Computed values

orthorhombic N<sub>3</sub>NbSr<sub>2</sub> in Cmc2<sub>1</sub>
functional: r2SCAN
electron effective mass m<sub>e</sub>* along the b direction: 0.97 mₑ
electron effective mass along c: 1.0 mₑ
electron m* (∥ a): 1.2 mₑ